{"formula": "GaBi3Te6", "sg": "Cmc21", "xc": "r2SCAN+rVV10", "hole mass (along a) [m_e]": 0.19, "hole mass (along c) [m_e]": 1.5, "hole mass (along b) [m_e]": 2.3}
{"formula": "litharge (PbO)", "case": "lead interstitial (Pb_{i})", "xc": "hybrid DFT (HSE06)", "transition level above valence band (+2/+1) [eV]": 1.43, "transition level below conduction band (+2/+1) [eV]": 0.53, "transition level above valence band (+1/0) [eV]": 1.45, "transition level below conduction band (+1/0) [eV]": 0.51, "transition level above valence band (0/-1) [eV]": 1.81, "transition level below conduction band (0/-1) [eV]": 0.15}
{"formula": "MgZn2Te3", "sg": "Cc", "xc": "G0W0 with the Wannier-Mott model (from r2SCAN)", "remark": "with the binding by the Wannier-Mott model", "theoretical optical gap by G0W0 and the Bethe-Salpeter equation [eV]": 2.86}
{"formula": "P42/nmc ZrO2(001) on top of R-3c Ga2O3(01-12)", "xc": "r2SCAN+rVV10", "work of separation [J/m²]": 2.38, "shortest distance across [Å]": 1.91, "interface dipole [eV]": 0.139}
{"formula": "La3Rh2PtSn3", "sg": "P-62m", "xc": "DFT (r2SCAN)", "interband ε2 (3 eV)": 16, "interband ε2 (5 eV)": 10}
{"formula": "GaIrTiMg", "sg": "F-43m", "xc": "PBEsol+DMFT", "theoretical band gap [eV]": 0.98}
{"formula": "C7H7N5O3", "sg": "P-1", "xc": "r2SCAN+rVV10", "nearest neighbours (H–O) [Å]": 0.98, "nearest neighbours (H–N) [Å]": 1.03, "nearest neighbours (C–H) [Å]": 1.08, "nearest neighbours (C–O) [Å]": 1.23, "nearest neighbours (C–N) [Å]": 1.31}
{"formula": "α-NiS", "case": "double counting: fixed, kelvin: 600", "xc": "PBEsol+DMFT at 600 K with a fixed double counting, paramagnetic", "paramagnet's largest lasting local moment along one axis by DMFT [μB]": 0.20, "largest instantaneous local moment along one axis by DMFT [μB]": 1.11}